Calculated properties

ThRuC2 [#38] by r2SCAN => volume of the conventional unit cell (Z = 2) 115.8 Å³
Ti2TaMo4 [R-3m] by PBEsol => volume of the conventional unit cell (hexagonal axes) 328.2 Å³, number of formula units Z 3